Computed values

With r2SCAN, we obtain for double perovskite Ca$_{2}$AlTaO$_{6}$ (T = 600 K) a force from third-order IFCs as % of that from second-order IFCs at classical thermal displacements of 18, a four-phonon percentage of the total scattering rate of heat-carrying phonons of 10 and a percentage of lattice thermal conductivity from wave-like tunnelling of 25.
With r2SCAN, we obtain for Ti2Ru (I4/mmm) (remark: metallic, and in good metals electrons carry most of the heat) an electronic part of the thermal conductivity at 300 K derived from the electrical resistivity via the W–F law of 32 W m⁻¹ K⁻¹, a Pugh's ratio B/G of 1.98, a longitudinal speed of sound of 6.38 km s⁻¹, a shear wave velocity of 3.50 km s⁻¹, a v$_{m}$ of 3.90 km s⁻¹, a T$_{Debye}$ of 470 K and a minimum phonon thermal conductivity of 1.2 W m⁻¹ K⁻¹.
With r2SCAN, we obtain for the Y$_{3}$ZrN$_{4}$ (201) surface (Cmmm, orthorhombic) (Y$_{3}$ZrN$_{4}$ termination above Y$_{3}$ZrN$_{4}$) a shift of the outer Y atoms toward the vacuum, relative to the slab midplane of -0.03 Å and a shift of the outer Zr atoms toward the vacuum, relative to the slab midplane of -0.21 Å.
Calculations on the Sr$_{2}$CaO$_{3}$ (10-12) surface (P-3m1, trigonal) (Sr$_{2}$CaO$_{3}$ termination above Sr$_{2}$CaO$_{3}$) with r2SCAN yield a specific surface energy of 0.64 J m⁻².
Calculations on Sn$_{3}$V$_{3}$C$_{4}$Ge$_{2}$ (Pmm2, orthorhombic) (same cell size and shape as Sn$_{3}$Si$_{3}$C$_{4}$Ge$_{2}$) with BEEF-vdW yield a computed band gap of 0.00 eV.
Calculations on HfSn2 (Cmcm) with r2SCAN yield a 5d orbital population per Hf atom (occupied states) of 3.3, a centroid of the occupied Hf 5d PDOS (E$_{F}$ = 0) of -2.66 eV, a 5s orbital population per Sn atom (occupied states) of 1.3, a centroid of the occupied Sn 5s PDOS (E$_{F}$ = 0) of -8.06 eV, a 5p orbital population per Sn atom (occupied states) of 2.7 and a centroid of the occupied Sn 5p PDOS (E$_{F}$ = 0) of -3.90 eV.
With r2SCAN, we obtain for Ba$_{4}$Nb$_{3}$O$_{10}$ (I4/mmm, tetragonal) an imaginary part of the dielectric constant due to interband transitions at 0.5 eV of 13, an imaginary part of the dielectric constant due to interband transitions at 0.75 eV of 25, an imaginary part of the dielectric constant due to interband transitions at 1 eV of 4.4, an imaginary part of the dielectric constant due to interband transitions at 1.25 eV of 0.41, an imaginary part of the dielectric constant due to interband transitions at 1.5 eV of 0.56 and an imaginary part of the dielectric constant due to interband transitions at 2 eV of 0.20.
Calculations on a zirconium-for-yttrium substitution in BaYCuTe$_{2}$Se (Cmcm, orthorhombic) (in the growth regime where the defect forms most readily) with r2SCAN+rVV10 with HSE06 band edges (remark: further charges may be stable) yield a formation energy with the Fermi level at midgap of 0.28 eV.